Computed values

[r2SCAN shifted to the HSE06 gap] Na3GaF6 (R-3): photon energy hν at the 1 per micron onset of direct absorption = 8.72 eV, computed absorption onset relative to the band gap = 0.17 eV, photon energy hν at the 10 per micron onset of direct absorption = 9.05 eV, α_dir(589 nm) = 0.00 per μm, ideal solar cell efficiency for a 0.5 μm thick absorber with direct absorption only = 0.0 %
[r2SCAN shifted to the HSE06 gap] LiPaO3 (Pnma): photon energy hν at the 1 per micron onset of direct absorption = 4.48 eV, computed absorption onset relative to the band gap = 0.08 eV, photon energy hν at the 10 per micron onset of direct absorption = 4.58 eV, α_dir(589 nm) = 0.00 per μm, ideal solar cell efficiency for a 0.5 μm thick absorber with direct absorption only = 0.0 %
[r2SCAN shifted to the HSE06 gap] LuF₃ (P3̄m1): photon energy hν at the 1 per micron onset of direct absorption = 9.85 eV, computed absorption onset relative to the band gap = 0.43 eV, photon energy hν at the 10 per micron onset of direct absorption = 10.82 eV, α_dir(589 nm) = 0.00 per μm, ideal solar cell efficiency for a 0.5 μm thick absorber with direct absorption only = 0.0 %
[r2SCAN+rVV10 shifted to the HSE06 gap] SiOF₂ (Pnna): photon energy hν at the 1 per micron onset of direct absorption = 9.23 eV, computed absorption onset relative to the band gap = 0.82 eV, photon energy hν at the 10 per micron onset of direct absorption = 10.39 eV, α_dir(589 nm) = 0.00 per μm, ideal solar cell efficiency for a 0.5 μm thick absorber with direct absorption only = 0.0 %
[r2SCAN shifted to the HSE06 gap] InF₂ (C2/m): photon energy hν at the 1 per micron onset of direct absorption = 3.46 eV, computed absorption onset relative to the band gap = 0.16 eV, photon energy hν at the 10 per micron onset of direct absorption = 4.04 eV, α_dir(589 nm) = 0.00 per μm, ideal solar cell efficiency for a 0.5 μm thick absorber with direct absorption only = 1.3 %
[r2SCAN+U shifted to the HSE06 gap] MgNiF₅ (P2₁/c): photon energy hν at the 1 per micron onset of direct absorption = 3.65 eV, computed absorption onset relative to the band gap = 0.13 eV, photon energy hν at the 10 per micron onset of direct absorption = 4.56 eV, α_dir(589 nm) = 0.00 per μm, ideal solar cell efficiency for a 0.5 μm thick absorber with direct absorption only = 0.7 %
[r2SCAN+rVV10 shifted to the HSE06 gap] InCl₃ (R3̄): photon energy hν at the 1 per micron onset of direct absorption = 5.10 eV, computed absorption onset relative to the band gap = 0.06 eV, photon energy hν at the 10 per micron onset of direct absorption = 5.48 eV, α_dir(589 nm) = 0.00 per μm, ideal solar cell efficiency for a 0.5 μm thick absorber with direct absorption only = 0.0 %
[r2SCAN shifted to the HSE06 gap] RbTmMo₂O₈ (C2/c) (remark: 4f levels left out): photon energy hν at the 1 per micron onset of direct absorption = 4.72 eV, computed absorption onset relative to the band gap = 0.16 eV, photon energy hν at the 10 per micron onset of direct absorption = 4.87 eV, α_dir(589 nm) = 0.00 per μm, ideal solar cell efficiency for a 0.5 μm thick absorber with direct absorption only = 0.0 %
[r2SCAN+rVV10 shifted to the HSE06 gap] Rb₂LaDyS₄ (P2/m) (remark: 4f levels left out): photon energy hν at the 1 per micron onset of direct absorption = 3.57 eV, computed absorption onset relative to the band gap = 0.30 eV, photon energy hν at the 10 per micron onset of direct absorption = 3.83 eV, α_dir(589 nm) = 0.00 per μm, ideal solar cell efficiency for a 0.5 μm thick absorber with direct absorption only = 1.0 %
[r2SCAN+U shifted to the HSE06 gap] Mn4OF6 (P42/nmc): photon energy hν at the 1 per micron onset of direct absorption = 4.73 eV, computed absorption onset relative to the band gap = 0.62 eV, photon energy hν at the 10 per micron onset of direct absorption = 6.17 eV, α_dir(589 nm) = 0.00 per μm, ideal solar cell efficiency for a 0.5 μm thick absorber with direct absorption only = 0.0 %
[r2SCAN+rVV10 shifted to the HSE06 gap] C₈H₈FNO (Cc): photon energy hν at the 1 per micron onset of direct absorption = 4.54 eV, computed absorption onset relative to the band gap = 0.52 eV, photon energy hν at the 10 per micron onset of direct absorption = 4.58 eV, α_dir(589 nm) = 0.00 per μm, ideal solar cell efficiency for a 0.5 μm thick absorber with direct absorption only = 0.0 %
[r2SCAN+rVV10 shifted to the HSE06 gap] C₁₀H₈Cl₂O₃ (Cc): photon energy hν at the 1 per micron onset of direct absorption = 4.06 eV, computed absorption onset relative to the band gap = 0.34 eV, photon energy hν at the 10 per micron onset of direct absorption = 4.08 eV, α_dir(589 nm) = 0.00 per μm, ideal solar cell efficiency for a 0.5 μm thick absorber with direct absorption only = 0.0 %
[r2SCAN shifted to the HSE06 gap] KCuPO₄ (P2₁): photon energy hν at the 1 per micron onset of direct absorption = 3.89 eV, computed absorption onset relative to the band gap = 0.04 eV, photon energy hν at the 10 per micron onset of direct absorption = 3.97 eV, α_dir(589 nm) = 0.00 per μm, ideal solar cell efficiency for a 0.5 μm thick absorber with direct absorption only = 0.1 %
[r2SCAN shifted to the HSE06 gap] Cu₂WO₅ (C2/m): photon energy hν at the 1 per micron onset of direct absorption = 3.39 eV, computed absorption onset relative to the band gap = 0.08 eV, photon energy hν at the 10 per micron onset of direct absorption = 3.51 eV, α_dir(589 nm) = 0.00 per μm, ideal solar cell efficiency for a 0.5 μm thick absorber with direct absorption only = 1.7 %
[r2SCAN+rVV10 shifted to the HSE06 gap] K₅I₄Cl (Immm): photon energy hν at the 1 per micron onset of direct absorption = 5.07 eV, computed absorption onset relative to the band gap = 0.09 eV, photon energy hν at the 10 per micron onset of direct absorption = 6.06 eV, α_dir(589 nm) = 0.00 per μm, ideal solar cell efficiency for a 0.5 μm thick absorber with direct absorption only = 0.0 %
[r2SCAN shifted to the HSE06 gap] InSnF7 (P21/c): photon energy hν at the 1 per micron onset of direct absorption = 5.90 eV, computed absorption onset relative to the band gap = 0.19 eV, photon energy hν at the 10 per micron onset of direct absorption = 6.95 eV, α_dir(589 nm) = 0.00 per μm, ideal solar cell efficiency for a 0.5 μm thick absorber with direct absorption only = 0.0 %
[r2SCAN+rVV10 shifted to the HSE06 gap] CsSb₄O₆I (P6/mmm): photon energy hν at the 1 per micron onset of direct absorption = 3.87 eV, computed absorption onset relative to the band gap = 0.57 eV, photon energy hν at the 10 per micron onset of direct absorption = 3.92 eV, α_dir(589 nm) = 0.00 per μm, ideal solar cell efficiency for a 0.5 μm thick absorber with direct absorption only = 0.2 %
[r2SCAN shifted to the HSE06 gap] Sc₃BO₆ (Cmc2₁): photon energy hν at the 1 per micron onset of direct absorption = 5.88 eV, computed absorption onset relative to the band gap = 0.26 eV, photon energy hν at the 10 per micron onset of direct absorption = 6.28 eV, α_dir(589 nm) = 0.00 per μm, ideal solar cell efficiency for a 0.5 μm thick absorber with direct absorption only = 0.0 %
[r2SCAN shifted to the HSE06 gap] SnP₂O₆ (Cc): photon energy hν at the 1 per micron onset of direct absorption = 5.20 eV, computed absorption onset relative to the band gap = 0.26 eV, photon energy hν at the 10 per micron onset of direct absorption = 5.51 eV, α_dir(589 nm) = 0.00 per μm, ideal solar cell efficiency for a 0.5 μm thick absorber with direct absorption only = 0.0 %
[r2SCAN+rVV10 shifted to the HSE06 gap] In(NH₃)₂F₃ (C2/m): photon energy hν at the 1 per micron onset of direct absorption = 6.82 eV, computed absorption onset relative to the band gap = 0.63 eV, photon energy hν at the 10 per micron onset of direct absorption = 7.68 eV, α_dir(589 nm) = 0.00 per μm, ideal solar cell efficiency for a 0.5 μm thick absorber with direct absorption only = 0.0 %
[r2SCAN+rVV10 shifted to the HSE06 gap] RbPbLaBr₆ (P3̄1c): photon energy hν at the 1 per micron onset of direct absorption = 5.12 eV, computed absorption onset relative to the band gap = 0.02 eV, photon energy hν at the 10 per micron onset of direct absorption = 5.65 eV, α_dir(589 nm) = 0.00 per μm, ideal solar cell efficiency for a 0.5 μm thick absorber with direct absorption only = 0.0 %
[r2SCAN shifted to the HSE06 gap + spin-orbit coupling] Ca₂PbGeCl₈ (P2/m): photon energy hν at the 1 per micron onset of direct absorption = 4.18 eV, computed absorption onset relative to the band gap = 0.42 eV, photon energy hν at the 10 per micron onset of direct absorption = 4.54 eV, α_dir(589 nm) = 0.00 per μm, ideal solar cell efficiency for a 0.5 μm thick absorber with direct absorption only = 0.0 %
[r2SCAN shifted to the HSE06 gap] Ba₇Sr₅W₄N₁₆ (P2₁): photon energy hν at the 1 per micron onset of direct absorption = 3.32 eV, computed absorption onset relative to the band gap = 0.10 eV, photon energy hν at the 10 per micron onset of direct absorption = 3.66 eV, α_dir(589 nm) = 0.00 per μm, ideal solar cell efficiency for a 0.5 μm thick absorber with direct absorption only = 2.1 %
[r2SCAN shifted to the HSE06 gap] Sr2ZnO2Cl2 (I4/mmm): photon energy hν at the 1 per micron onset of direct absorption = 5.34 eV, computed absorption onset relative to the band gap = 1.98 eV, photon energy hν at the 10 per micron onset of direct absorption = 6.11 eV, α_dir(589 nm) = 0.00 per μm, ideal solar cell efficiency for a 0.5 μm thick absorber with direct absorption only = 0.0 %